Calculations on a (010)-oriented surface of Ga2SnO4 [No. 40] (outermost layer 2 Ga, subsurface 3 O, from the bulk band edges) with hybrid DFT (HSE06) yield a surface ionization energy of 6.8 eV.
Calculations on Cs2K3NaH4F2 [C2] (+1% biaxial strain in the (001) plane) with DFT (r2SCAN) yield a lowest optical phonon at the zone centre (negative if imaginary) of -42.04 cm⁻¹, a mean electronic relative permittivity of 2.469 and a long-wavelength refractive index (mean over directions) of 1.571.